DFT results

We ran DFT (r2SCAN) on Rh2PtZn (Cm) and found that its mean Bader basin volume (Rh) is 14.5 Å³, its mean Bader basin volume (Pt) is 16.6 Å³ and its mean Bader basin volume (Zn) is 10.5 Å³. We ran r2SCAN+rVV10 on Cs5P2I (I4/mcm) and found that its mean Bader basin volume (Cs) is 40.9 Å³, its mean Bader basin volume (P) is 40.0 Å³ and its mean Bader basin volume (I) is 56.2 Å³. When CrFe5 (C2/m, monoclinic) is calculated with DFT (r2SCAN), the mean Bader basin volume (Cr) is 11.2 Å³ and the mean Bader basin volume (Fe) is 12.0 Å³. We ran r2SCAN+rVV10 on La2AuTe (Cmcm, orthorhombic) and found that its mean Bader basin volume (La) is 24.3 Å³, its mean Bader basin volume (Au) is 33.5 Å³ and its mean Bader basin volume (Te) is 40.7 Å³. When EuCu2Ga3 (P6/mmm) is calculated with DFT (r2SCAN), the mean Bader basin volume (Eu) is 19.3 Å³, the mean Bader basin volume (Cu) is 14.7 Å³ and the mean Bader basin volume (Ga) is 17.6 Å³. We ran r2SCAN+rVV10 on Fr5CuPoO2 (P4/mmm, tetragonal) and found that its mean Bader basin volume (Fr) is 43.2 Å³, its mean Bader basin volume (Cu) is 25.5 Å³, its mean Bader basin volume (Po) is 64.2 Å³ and its mean Bader basin volume (O) is 17.2 Å³. When C8H4N16O2 (P21/c) is calculated with r2SCAN+rVV10, the mean Bader basin volume (C) is 6.7 Å³, the mean Bader basin volume (H) is 3.7 Å³, the mean Bader basin volume (O) is 12.4 Å³ and the mean Bader basin volume (N) is 14.2 Å³. We ran r2SCAN+rVV10 on ZrTiTe4 (P2/m, monoclinic) and found that its mean Bader basin volume (Zr) is 14.8 Å³, its mean Bader basin volume (Ti) is 11.2 Å³ and its mean Bader basin volume (Te) is 37.2 Å³. We ran DFT (r2SCAN) on La2Pd4CuAl3 (P-4m2, tetragonal) and found that its mean Bader basin volume (La) is 22.0 Å³, its mean Bader basin volume (Pd) is 26.3 Å³, its mean Bader basin volume (Cu) is 15.4 Å³ and its mean Bader basin volume (Al) is 9.9 Å³. When Mg2Ru5B4 (Pbam, orthorhombic) is calculated with DFT (r2SCAN), the mean Bader basin volume (Mg) is 4.9 Å³, the mean Bader basin volume (Ru) is 16.3 Å³ and the mean Bader basin volume (B) is 8.0 Å³. When Y4GaSeS2 (P2/m) is calculated with DFT (r2SCAN), the mean Bader basin volume (Y) is 16.0 Å³, the mean Bader basin volume (Ga) is 32.8 Å³, the mean Bader basin volume (Se) is 31.1 Å³ and the mean Bader basin volume (S) is 28.4 Å³. We ran DFT (r2SCAN) on Li8CdGa2 (R-3m) and found that its mean Bader basin volume (Li) is 4.0 Å³, its mean Bader basin volume (Cd) is 56.6 Å³ and its mean Bader basin volume (Ga) is 46.8 Å³. When C16H22Br2N2 (P-1) is calculated with r2SCAN+rVV10, the mean Bader basin volume (C) is 9.5 Å³, the mean Bader basin volume (H) is 6.1 Å³, the mean Bader basin volume (N) is 10.8 Å³ and the mean Bader basin volume (Br) is 41.6 Å³. We ran DFT (r2SCAN) on Zr3MoMn8 (P1, triclinic) and found that its mean Bader basin volume (Zr) is 15.5 Å³, its mean Bader basin volume (Mo) is 20.2 Å³ and its mean Bader basin volume (Mn) is 15.5 Å³. We ran DFT (r2SCAN) on Zr4CuZn (P4/mmm) and found that its mean Bader basin volume (Zr) is 18.8 Å³, its mean Bader basin volume (Cu) is 20.1 Å³ and its mean Bader basin volume (Zn) is 21.1 Å³. We ran r2SCAN+rVV10 on Rb3Sc3TiSe8 (R-3m, rhombohedral) and found that its mean Bader basin volume (Rb) is 27.6 Å³, its mean Bader basin volume (Sc) is 10.7 Å³, its mean Bader basin volume (Ti) is 10.0 Å³ and its mean Bader basin volume (Se) is 35.1 Å³.